First-principles data

According to r2SCAN, Mn2NiGaC (P4/mmm) has a magnetic moment per atom of 0.00 μ_B/atom.
According to PBE, Sc3Ni2Si4 (scandium nickel silicide) (P-62m, No. 189) has a magnetic moment per atom of 0.00 μ_B/atom.
At the r2SCAN level, Lu3Zn11 intermetallic (Immm, No. 71) shows a magnetic moment per atom of 0.00 μ_B/atom.
At the r2SCAN level, Cs2LiTlF6 (cesium lithium thallium fluoride) (R-3m, No. 166) shows a magnetic moment per atom of 0.00 μ_B/atom.
According to r2SCAN+U, Cr2ClF5 (I41md, No. 109) has a magnetic moment per atom of 0.00 μ_B/atom.
According to r2SCAN+U, KTiF4 (potassium titanium fluoride) (Cmcm, No. 63) has a magnetic moment per atom of 0.00 μ_B/atom.
At the r2SCAN level, PaRuSb (protactinium ruthenium antimonide) (F-43m, No. 216) shows a magnetic moment per atom of 0.00 μ_B/atom.
According to r2SCAN, Pd2PtTl3 intermetallic (P-3m1, No. 164) has a magnetic moment per atom of 0.00 μ_B/atom.
According to r2SCANh, K3TaS4 (potassium tantalum sulfide) (Pnma, No. 62) has a magnetic moment per atom of 0.00 μ_B/atom.
At the r2SCAN+rVV10 level, LiRhO2 (lithium rhodium oxide) (I41/amd, No. 141) shows a magnetic moment per atom of 0.00 μ_B/atom.
At the r2SCAN+U level, MgFe4MoO8 (P-1) shows a magnetic moment per atom of 0.00 μ_B/atom.
According to r2SCAN, CdPtF4 (cadmium platinum fluoride) (I4/mcm, No. 140) has a magnetic moment per atom of 0.00 μ_B/atom.
According to r2SCAN, LiPCl6 (R-3, No. 148) has a magnetic moment per atom of 0.00 μ_B/atom.
According to r2SCAN, NaSrNi2N2 (sodium strontium nickel nitride) (P4/mmm, No. 123) has a magnetic moment per atom of 0.00 μ_B/atom.
According to r2SCAN, Sm2Mg3Hg (R-3m) (remark: 4f moments left out) has a magnetic moment per atom of 0.00 μ_B/atom.
According to r2SCAN+rVV10, Tl2PdI4Br2 (Pc) has a magnetic moment per atom of 0.00 μ_B/atom.